Computed values

LiZr3TaN6 (Fdd2) by r²SCAN with the gap of HSE06, with independent particles => imaginary refractive index k of the film at 248 nm 1.20, film refractive index at 248 nm 2.48
Re<sub>2</sub>RuB<sub>6</sub> (No. 63) by r²SCAN, with independent particles => imaginary refractive index k of the film at 248 nm 2.34, film refractive index at 248 nm 3.18